crystal	space group	functional	result
AgNi2Sn4	R-3m	LDA	unit cell volume (hexagonal axes) 399.7 Å³; number of formula units Z 3
Cu3PdTaTe4	P-43m	r²SCAN+rVV10	unit cell volume 218.9 Å³; number of formula units Z 1
PdCu4As	F-43m	PBEsol	unit cell volume 311.0 Å³; number of atoms in the cell 24
Sr2OTe	P4/nmm	r2SCAN	unit cell volume 250.0 Å³; number of atoms in the cell 8
La2Rh2AlSi	P4mm	AM05	unit cell volume 127.4 Å³; number of formula units Z 1
KTaI6	F-43m	r²SCAN+rVV10	unit cell volume (Z = 4) 1428 Å³; volume per atom 44.63 Å³
MgTeO3	R-3	r2SCAN	unit cell volume (hexagonal axes) 464.4 Å³; number of formula units Z 6
Li2Co3Ni3C2	P-4m2	PBEsol	unit cell volume (Z = 1) 100.3 Å³
BaCuYSe3	P2_1/m	r2SCAN	unit cell volume (Z = 2) 326.1 Å³
KGaH4	F-43m	HSE06	unit cell volume 404.1 Å³; number of formula units Z 4
NaCu4SeS3	P3m1	PBEsol	unit cell volume (Z = 1) 152.6 Å³; volume per atom 16.96 Å³
wurtzite HgTe	-	r2SCAN	unit cell volume 142.2 Å³; number of atoms in the cell 4